Calculated properties

Crystal & Symmetry & Theory & Remark & Result \\
\hline
Ga$_{4}$Al$_{2}$NAs$_{5}$ & No. 156 & GGA-PBEsol & - & volume of the unit cell (12 atoms) 250.2 Å³; volume per atom 20.85 Å³ \\
MgInAl$_{10}$ & No. 12 & GGA-PBEsol & - & volume of the unit cell 416.9 Å³; number of atoms in the cell 24 \\
CsAgSeF$_{6}$ & No. 149 & PBEsol+D3(BJ) & - & volume of the unit cell (9 atoms) 181.7 Å³ \\
Cu2In & Fd-3m & r2SCAN meta-GGA & - & volume of the unit cell 350.6 Å³; number of atoms in the cell 24 \\
CaYSe$_{2}$ & No. 123 & SCAN+rVV10 & - & volume of the unit cell 97.87 Å³; number of formula units Z 1; volume per atom 24.47 Å³ \\
NiV$_{2}$Te$_{2}$O$_{10}$ & No. 2 & r2SCAN+U & - & volume of the unit cell (Z = 1) 178.7 Å³; volume per atom 11.91 Å³ \\
Cd$_{3}$Se$_{2}$Te & No. 164 & rev-vdW-DF2 & - & volume of the unit cell (6 atoms) 148.7 Å³ \\
NaLiS & P4/nmm & GGA-PBEsol & - & volume of the unit cell 103.3 Å³; number of formula units Z 2 \\
YPo & No. 225 & r2SCAN meta-GGA & - & volume of the unit cell (8 atoms) 254.4 Å³ \\
Si$_{6}$C$_{5}$Ge & No. 157 & PBE+D3(BJ) & - & volume of the unit cell 141.1 Å³; number of formula units Z 1 \\
KLiVF$_{6}$ & No. 216 & GGA-PBEsol & - & volume of the unit cell (Z = 4) 477.4 Å³ \\
Ti$_{3}$IrO & No. 140 & r2SCAN meta-GGA & - & volume of the unit cell (20 atoms) 268.8 Å³ \\
Rb$_{2}$MnSnS$_{4}$ & No. 121 & GGA-PBEsol & - & volume of the unit cell 412.4 Å³; number of formula units Z 2 \\
MnCu$_{2}$Al Heusler alloy & No. 225 & GGA-PBEsol & - & volume of the unit cell 199.8 Å³; number of atoms in the cell 16 \\
AgPtCuAl$_{5}$ & No. 99 & r2SCAN meta-GGA & - & volume of the unit cell 120.0 Å³; number of atoms in the cell 8 \\
SnCl2O3S2 & P3121 & rev-vdW-DF2 & - & volume of the unit cell (24 atoms) 480.3 Å³ \\
ZrIrBi & No. 216 & r2SCAN meta-GGA & - & volume of the unit cell (12 atoms) 267.5 Å³ \\
BaGeN$_{2}$ & No. 64 & r2SCAN meta-GGA & - & volume of the unit cell 530.6 Å³; number of atoms in the cell 32 \\
MoO$_{3}$ & No. 173 & PET-MAD-S 1.6 (machine-learned potential) & - & volume of the unit cell (Z = 2) 97.89 Å³; volume per atom 12.24 Å³ \\
hexagonal Laves phase YOs$_{2}$ & - & r2SCAN meta-GGA & - & volume of the unit cell (12 atoms) 214.7 Å³ \\
Na$_{8}$TiSiO$_{8}$ & No. 1 & GGA-PBEsol & - & volume of the unit cell (18 atoms) 242.4 Å³ \\
RbFe2P2 & I4/mmm & r2SCAN+rVV10 & - & volume of the unit cell 202.0 Å³; number of formula units Z 2 \\
orthorhombic NbO(PO4) & Pnma & r2SCAN meta-GGA & - & volume of the unit cell (Z = 4) 409.6 Å³ \\
ordered PbHf$_{0.5}$Ti$_{0.5}$O$_{3}$ & No. 99 & HSE06 hybrid DFT & - & volume of the unit cell (10 atoms) 136.0 Å³ \\
Li$_{3}$MnN$_{2}$ & No. 224 & r2SCAN meta-GGA & - & volume of the unit cell (12 atoms) 108.4 Å³ \\
CdIn$_{2}$SnP$_{4}$ & No. 82 & r2SCAN+rVV10 & - & volume of the unit cell 405.3 Å³; number of atoms in the cell 16 \\
Sc2YAlO6 & R3 & SevenNet-l3i5 (machine-learned potential) & - & volume of the unit cell (hexagonal axes, 30 atoms) 347.7 Å³ \\
WCoFe6 & Fmmm & HSE06 hybrid DFT & doubtful: it relaxed to a cell whose proportions differ from the given one's by over 8% & volume of the unit cell 415.9 Å³; number of formula units Z 4 \\
HgCN$_{2}$ & No. 166 & DFT-LDA & - & volume of the unit cell (hexagonal axes, 12 atoms) 161.4 Å³ \\
La$_{3}$P$_{2}$Se & No. 71 & GGA-PBEsol & - & volume of the unit cell 322.6 Å³; number of formula units Z 2 \\
CdHg4S3Te2 & Cm & Stillinger-Weber (force field) & - & volume of the unit cell 564.2 Å³; number of formula units Z 2; volume per atom 28.21 Å³ \\
HfGeSi$_{4}$N$_{8}$ & No. 6 & GGA-PBEsol & - & volume of the unit cell 163.6 Å³; number of atoms in the cell 14 \\